r²SCAN gives PuPb3 (Pm-3m) a distance between the nearest plutonium and lead atoms of 3.44 Å. r²SCAN predicts that CdSeF6 (R-3) has a distance between the nearest selenium and fluorine atoms of 1.94 Å and a distance between the nearest cadmium and fluorine atoms of 2.23 Å. r²SCAN+rVV10 gives La8SiBi3Te4 (R-3m) a distance between the nearest lanthanum and silicon atoms of 3.10 Å, a distance between the nearest lanthanum and bismuth atoms of 3.24 Å and a distance between the nearest lanthanum and tellurium atoms of 3.27 Å. r²SCAN gives Sc3AlC3 (Pnma) a distance between the nearest aluminum and carbon atoms of 2.01 Å and a distance between the nearest scandium and carbon atoms of 2.28 Å.